- La2IrIn8 (space group P4/mmm): r2SCAN imaginary part of the interband dielectric function at 0.5 eV 56, imaginary part of the interband dielectric function at 0.75 eV 40, imaginary part of the interband dielectric function at 1 eV 38, imaginary part of the interband dielectric function at 1.25 eV 37, imaginary part of the interband dielectric function at 1.5 eV 29, imaginary part of the interband dielectric function at 2 eV 25
- InGa12AlN14 (space group Pmm2, #25), temperature: 300, bands: hse06, doping: 19: r2SCAN's bands fitted to HSE06's (with spin-orbit coupling) HSE06+SOC band gap of the bands used (negative for band overlap) 2.54 eV
- TaV2Se6 (space group C2/m, #12): r2SCAN+rVV10 calculated Eg (monolayer) 0.00 eV
- Ba2BiVO6 (space group Cmc21): r2SCAN with spin–orbit coupling valence-band spin splitting 1 meV, conduction-electron spin splitting 9 meV
- scheelite-type sodium cerium molybdate(112) (space group I-4, #82): r2SCAN+U γ_surf 0.6 J/m2
- BaSr2Sb2 (space group P-3m1, #164): PBEsol wavenumber of the lowest-lying optical phonon at the Brillouin zone centre (negative if imaginary) 71.33 cm⁻¹
- Pd3PtSb (space group C2/m): r2SCAN CIE L* 79, redness (a*) 0.00, CIELAB b* (+ yellow, − blue) 5, C* value in CIELAB color space 5
- tetragonal Sr8Fe8O23: r2SCAN+U imaginary part of the interband dielectric function at 0.5 eV 18, imaginary part of the interband dielectric function at 0.75 eV 6.9, imaginary part of the interband dielectric function at 1 eV 6.2, imaginary part of the interband dielectric function at 1.25 eV 5.3, imaginary part of the interband dielectric function at 1.5 eV 5.0, imaginary part of the interband dielectric function at 2 eV 4.8
- o-MAX TiMo2AlC2: r2SCAN (remark: metallic, and in good metals electrons carry most of the heat) electronic contribution to the thermal conductivity at 300 K (Wiedemann–Franz law) 14 W/(m·K), K/μ 1.67, longitudinal speed of sound 7.93 km s⁻¹, transverse acoustic velocity 4.57 km s⁻¹, mean sound velocity vm 5.08 km s⁻¹, ΘD 659 K, minimum lattice thermal conductivity κ_min 1.8 W/(m·K)
- Ca2Y4Pt5Au (space group I4/mmm, #139): optB88-vdW (remark: doubtful: it includes the strain energy of another functional's geometry) mixing energy relative to CaY2Au3 and CaY2Pt3 in the P4/mmm structure 7.947 meV atom⁻¹
- Sr2ZnAsP (space group Cmc21, #36): r2SCAN+rVV10 first-neighbor distance r(Zn–As) 2.54 Å, first-neighbor distance r(Zn–P) 2.56 Å, first-neighbor distance r(Sr–As) 3.00 Å
- GaAl3P2As2 (space group R3m, #160), keeping the GaAl3P2Sb2 lattice: PBEsol wavenumber of the lowest-lying optical phonon at the Brillouin zone centre (negative if imaginary) 62.98 cm⁻¹